PBEsol, with the gap widened to HSE06's gives MgZn₂O₃ (Immm) (carriers: electrons) an optical dielectric constant ε_∞ with the gap opened to match HSE06 of 4.0 and a static dielectric constant ε_0 with a scissor correction to the HSE06 gap of 19.6.